DFT results

With r²SCAN, we obtain for Zr2Sb (C2/m) a cell volume of 271.9 Å³, a number of formula units Z of 4 and a volume per atom of 22.66 Å³.
Calculations on Sn5Sb4Se (I4/mmm) with r²SCAN+rVV10 yield a cell volume V of 560.6 Å³, a number of formula units Z of 2 and a volume per atom of 28.03 Å³.
Calculations on AsTaO$_4$ (#36) with PBEsol yield a volume of the conventional unit cell of 312.6 Å³ and a number of formula units Z of 4.
With r²SCAN, we obtain for indium(III) phosphide a cell volume V of 205.9 Å³, a number of atoms in the cell of 8 and a volume per atom of 25.74 Å³.
Calculations on dipotassium peroxide (#64) with HSE06 yield a unit cell volume (16 atoms) of 303.0 Å³.
Calculations on RbScTi$_2$O$_6$ (#121) with PBEsol yield a volume of the unit cell (Z = 2) of 223.9 Å³ and a volume per atom of 11.19 Å³.
Calculations on PtSe2 (P-3m1) with r²SCAN yield a unit cell volume of 69.78 Å³, a number of atoms in the cell of 3 and a volume per atom of 23.26 Å³.
Calculations on In$_6$PSb$_5$ (#12) with PBEsol yield a cell volume V of 630.7 Å³ and a number of atoms in the cell of 24.
Calculations on LaCu$_2$Si (#166) with PET-OMat-S (machine-learned potential) yield a cell volume V (hexagonal axes) of 223.0 Å³, a number of atoms in the cell of 12 and a volume per atom of 18.58 Å³.
Calculations on xenon (#194) with rVV10 yield a unit cell volume of 108.6 Å³ and a number of atoms in the cell of 2.
Calculations on Ta$_5$VSe$_4$ (#65) with rVV10 yield a cell volume V of 393.3 Å³ and a number of atoms in the cell of 20.
Calculations on Pb$_4$Zn$_3$SnSe$_4$Te$_4$ (#12) with MACE-MPA-0 (machine-learned potential) yield a unit cell volume of 933.3 Å³, a number of atoms in the cell of 32 and a volume per atom of 29.17 Å³.